Calculated properties

| compound | space group | theory | result |
|---|---|---|---|
| Fe12NiGe3 | Pm-3m | r2SCAN | electrons per atom (filled shells, Fe 3d) 6.8; band centre from the Fermi level (filled shells, Fe 3d) -2.68 eV; electrons per atom (filled shells, Ni 3d) 8.9; band centre from the Fermi level (filled shells, Ni 3d) -1.95 eV; electrons per atom (filled shells, Ge 4s) 1.5; band centre from the Fermi level (filled shells, Ge 4s) -10.04 eV |
| AuZr4S8 | F-43m | r2SCAN | electrons per atom (filled shells, Au 5d) 9.6; band centre from the Fermi level (filled shells, Au 5d) -4.20 eV; electrons per atom (filled shells, Zr 4d) 2.6; electrons per atom (filled shells, S 3p) 4.6; band centre from the Fermi level (filled shells, S 3p) -4.03 eV |
| La5Si2C2 | Pbam | r2SCAN | electrons per atom (filled shells, La 5d) 2.1; band centre from the Fermi level (filled shells, La 5d) -2.05 eV; electrons per atom (filled shells, La 4f) 0.2; band centre from the Fermi level (filled shells, La 4f) -1.52 eV; electrons per atom (filled shells, Si 3p) 3.1; band centre from the Fermi level (filled shells, Si 3p) -1.55 eV |
| Ba2CaLaSe4 | P2/m | r2SCAN+rVV10 | electrons per atom (filled shells, Ba 5p) 6.0; band centre from the Fermi level (filled shells, Ba 5p) -14.45 eV; electrons per atom (filled shells, La 5d) 2.0; electrons per atom (filled shells, La 4f) 0.2; band centre from the Fermi level (filled shells, La 4f) -3.23 eV; electrons per atom (filled shells, Se 4p) 5.2 |
| GeSb2Te4 | R3m | r2SCAN+rVV10 | electrons per atom (filled shells, Te 5s) 1.8; band centre from the valence band top (filled shells, Te 5s) -11.58 eV; electrons per atom (filled shells, Te 5p) 4.2; band centre from the valence band top (filled shells, Te 5p) -3.11 eV |
| IrI3 | R-3 | r2SCAN+rVV10 | electrons per atom (filled shells, Ir 5d) 7.8; band centre from the valence band top (filled shells, Ir 5d) -2.49 eV; electrons per atom (filled shells, I 5p) 5.1; band centre from the valence band top (filled shells, I 5p) -2.90 eV |
| Cs5NpO5 | C2/m | r2SCAN+U | electrons per atom (filled shells, O 2p) 4.8; band centre from the Fermi level (filled shells, O 2p) -3.64 eV |
| Sr2LaCu3O6 | P4/mmm | r2SCAN+U | electrons per atom (filled shells, La 5d) 1.2; band centre from the valence band top (filled shells, La 5d) -3.31 eV; electrons per atom (filled shells, La 4f) 0.3; band centre from the valence band top (filled shells, La 4f) -2.07 eV; electrons per atom (filled shells, Cu 3d) 9.3; band centre from the valence band top (filled shells, Cu 3d) -3.26 eV |
| Fr2CuCrS4 | Fddd | r2SCAN+rVV10 | electrons per atom (filled shells, Cu 3d) 9.6; band centre from the Fermi level (filled shells, Cu 3d) -2.69 eV; electrons per atom (filled shells, Cr 3d) 4.9; band centre from the Fermi level (filled shells, Cr 3d) -3.04 eV; electrons per atom (filled shells, S 3p) 4.8; band centre from the Fermi level (filled shells, S 3p) -2.92 eV |
| La4SnSb2Te | I-4m2 | r2SCAN+rVV10 | electrons per atom (filled shells, La 5d) 2.0; band centre from the Fermi level (filled shells, La 5d) -2.12 eV; electrons per atom (filled shells, La 4f) 0.1; band centre from the Fermi level (filled shells, La 4f) -1.45 eV; electrons per atom (filled shells, Sn 5s) 1.4; band centre from the Fermi level (filled shells, Sn 5s) -6.46 eV |
| EuGe(BO3)2 | R-3 | r2SCAN | electrons per atom (filled shells, Ge 4p) 1.0; band centre from the valence band top (filled shells, Ge 4p) -10.12 eV; electrons per atom (filled shells, B 2p) 1.0; band centre from the valence band top (filled shells, B 2p) -8.95 eV; electrons per atom (filled shells, O 2p) 4.7; band centre from the valence band top (filled shells, O 2p) -7.21 eV |
| Cs2TeSe8 | P-1 | r2SCAN+rVV10 | electrons per atom (filled shells, Cs 5p) 6.0; band centre from the valence band top (filled shells, Cs 5p) -8.88 eV; electrons per atom (filled shells, Te 5s) 2.0; band centre from the valence band top (filled shells, Te 5s) -11.09 eV; electrons per atom (filled shells, Te 5p) 3.8; band centre from the valence band top (filled shells, Te 5p) -3.14 eV |
| Sc2FePt9 | P4/mmm | r2SCAN | electrons per atom (filled shells, Sc 3d) 1.8; band centre from the Fermi level (filled shells, Sc 3d) -3.16 eV; electrons per atom (filled shells, Fe 3d) 6.3; band centre from the Fermi level (filled shells, Fe 3d) -4.24 eV; electrons per atom (filled shells, Pt 5d) 9.0; band centre from the Fermi level (filled shells, Pt 5d) -3.48 eV |
| BiInGeO5 | C2/c | r2SCAN | electrons per atom (filled shells, In 5p) 0.7; band centre from the valence band top (filled shells, In 5p) -3.30 eV; electrons per atom (filled shells, Ge 4s) 0.6; band centre from the valence band top (filled shells, Ge 4s) -6.67 eV; electrons per atom (filled shells, Ge 4p) 1.0; band centre from the valence band top (filled shells, Ge 4p) -3.71 eV |
| Ba6As2PS | P2_1/c | r2SCAN+rVV10 | electrons per atom (filled shells, Ba 5p) 6.0; band centre from the Fermi level (filled shells, Ba 5p) -14.29 eV; electrons per atom (filled shells, As 4s) 1.8; band centre from the Fermi level (filled shells, As 4s) -9.92 eV; electrons per atom (filled shells, As 4p) 4.9; band centre from the Fermi level (filled shells, As 4p) -1.94 eV |
| MgSe2 | C2/m | r2SCAN+rVV10 | electrons per atom (filled shells, Se 4p) 4.7; band centre from the valence band top (filled shells, Se 4p) -3.05 eV |